{"formula": "Rb3Pm3PaS8", "sg": "R-3m", "xc": "r2SCAN+rVV10", "volume of the conventional unit cell (hexagonal axes) [Å³]": 1365, "number of atoms in the cell": 45}
{"formula": "monoclinic InGa₃PBi₂Sb", "sg": "Cm", "xc": "DFT (PBE)", "volume of the conventional unit cell (16 atoms) [Å³]": 490.4}
{"formula": "SrPbO3", "sg": "R-3c", "xc": "MS-B86bl", "volume of the conventional unit cell (hexagonal axes, 30 atoms) [Å³]": 463.7}
{"formula": "monoclinic barium indium bismuth antimonide Ba₃In₂Bi₃Sb", "sg": "Cm", "xc": "DFT (PBEsol)", "volume of the conventional unit cell [Å³]": 660.5, "number of atoms in the cell": 18}